Simulation summary

Mg-Ag-Ga compound Mg2Ag2Ga (space group No. 12) by DFT-r2SCAN => D(E_F) 0.28 per eV per atom
LaBi2O4Te (space group No. 123) by DFT-r2SCAN => D(E_F) 0.14 per eV per atom
cerium ruthenium boride CeRu3B2 (space group No. 191) by DFT-r2SCAN => D(E_F) 0.65 per eV per atom
yttrium gallium silicide Y2GaSi (space group No. 11) by DFT-r2SCAN => D(E_F) 0.37 per eV per atom
Ag-Zn-Al compound Ag6Zn4Al (space group No. 63) by DFT-r2SCAN => D(E_F) 0.22 per eV per atom
Sc2TaCo2 (space group Immm) by DFT-r2SCAN => D(E_F) 0.61 per eV per atom
lanthanum silver telluride La6AgTe8 (space group No. 148) by r²SCAN+rVV10 => D(E_F) 0.45 per eV per atom
Nb-W-Al compound Nb5W4Al (space group No. 123) by DFT-r2SCAN => D(E_F) 0.43 per eV per atom
Hf-Zr-Fe compound Hf2Zr6Fe (space group No. 189) by DFT-r2SCAN => D(E_F) 1.20 per eV per atom
yttrium gallium carbide Y3GaC (space group No. 74) by DFT-r2SCAN => D(E_F) 0.068 per eV per atom
Ca-Y-Ir compound CaYIr (space group No. 12) by DFT-r2SCAN => D(E_F) 0.61 per eV per atom
indium protactinium sulfide In2Pa2S5 (space group No. 64) by r²SCAN+rVV10 => D(E_F) 0.20 per eV per atom
Ba3PtGe3 (space group C2/m) by DFT-r2SCAN => D(E_F) 0.35 per eV per atom
ZnGa4 (space group P4/mmm) by DFT-r2SCAN => D(E_F) 0.39 per eV per atom
Fe-Co-Al compound Fe14CoAl (space group No. 65) by DFT-r2SCAN => D(E_F) 0.48 per eV per atom
Er5Si3C (space group P63/mcm) by DFT-r2SCAN => D(E_F) 0.68 per eV per atom